First-principles data

Within r²SCAN, CoFe8MnPd2 (space group No. 107) is found to have a volume of the unit cell (24 atoms) of 301.4 Å³ and a volume per atom of 12.56 Å³.